First-principles data

At the r²SCAN+rVV10 with HSE06 band edges level, the cubic CdF2(111)/orthorhombic YF3(101) interface shows a VBO (film relative to the substrate) of 1.20 eV and a CBO (film relative to the substrate) of -3.89 eV.
At the DFT-r2SCAN level, the (1 0 0) surface plane of CuHg2BS4 (I-4) (S termination above S) shows an outward relaxation of surface S atoms relative to the slab center of 0.85 angstrom.
At the DFT-r2SCAN level, cesium tetradecahydrononaborate (CsB9H14) (P-1) shows a heat of formation of -0.2 eV atom⁻¹.
At the DFT-r2SCAN level, spinel CuFeRh4S8 shows an energy above the convex hull of 0.0 meV per atom, a crystal binding energy relative to isolated atoms of 4.47 eV atom⁻¹ and a ρ of 5.47 g/cm³.
At the DFT-r2SCAN level, Y2Cu7Al (P-4m2) shows a computed VBM–CBM gap of 0.0 eV.
According to DFT-r2SCAN, CsPaN2 (R-3m) has a CBM effective mass of 0.60 m_0.
According to DFT-r2SCAN, Sr3AgF7 (Cmcm) (remark: without LO-TO splitting) has a maximum zone-center phonon frequency (no LO-TO splitting) of 374 cm^-1.
According to DFT-HSE06, a N substitutional on O paired with an Al substitutional on Ga in indium gallium zinc oxide (InGaZnO4) (P2/m) (ordered alloy) (remark: Al_Ga–N_O(+4) has rearranged away from the named sites; Al_Ga–N_O(+4) may not be converged) has a net spin magnetic moment ms at defect charge +4 of 1 μB.
According to rSCAN, BaPbSe2 (P4/mmm) has a computed minimum direct band gap of 1.365 eV.
According to DFT-r2SCAN, AcScWO6 (P-31c) has an energy above the convex hull of 34 meV per atom, a crystal binding energy relative to isolated atoms of 6.87 eV atom⁻¹, a ρ of 7.01 g/cm³ and a formation energy with SOC of -3.244 eV atom⁻¹.
At the DFT-r2SCAN level, Er3CrS6 (Pnnm) (T/K = 300) shows a third-order anharmonic force in classically sampled thermal configurations as a percent of the harmonic force of 15, a four-phonon share of heat-carrying phonon scattering in per cent of 8 and a percentage of lattice thermal conductivity from wave-like tunnelling of 9.
At the r²SCAN+rVV10 level, the (0 0 1) surface plane of Ta2O3(OH)4·5H2O (C2) (remark: from the mean of two faces 0.4 eV apart) shows a surface ionisation potential from a semi-local functional of 7.38 eV and a surface semilocal EA of 3.05 eV.